| Crystal | Symmetry | Theory | Highest principal refractive index n_max (λ → ∞) | Effective single-oscillator energy [eV] |
|---|---|---|---|---|
| ordered Sn0.3Ge0.5Si0.2O2 | Cmm2 | r2SCAN with the gap of HSE06, with independent particles | 1.95 | 11.6 |